First-principles data

Formula, Space group, Functional, Unscreened free-electron (Drude) plasma energy [eV], Lowest unscreened intraband plasma energy over electric-field directions [eV], First (lowest) plasmon energy [eV], Solar absorptance of an opaque sample [%], T_lum (film thickness 10 nm) [%], Width of the hyperbolic region [eV]
tetragonal NbSiTe, #129, r²SCAN+rVV10, 3.51, 1.71, 18.81, 57, 32, 0.00